First-principles data

When tetragonal CeCoSiH (P4/nmm) is calculated with SOGGA11, the volume of the conventional unit cell is 113.6 Å³, the number of formula units Z is 2 and the volume per atom is 14.20 Å³.

When zinc-blende GaBi (F-43m) is calculated with AM05, the unit cell volume is 260.5 Å³ and the number of formula units Z is 4.

When HfSn3Se8 (I-42m) is calculated with SevenNet-l3i5 (machine-learned potential), the unit cell volume (24 atoms) is 628.8 Å³.

When cubic Sc$_2$NF$_3$ (Pn-3m) is calculated with DFT (r2SCAN), the volume of the conventional unit cell (12 atoms) is 133.8 Å³.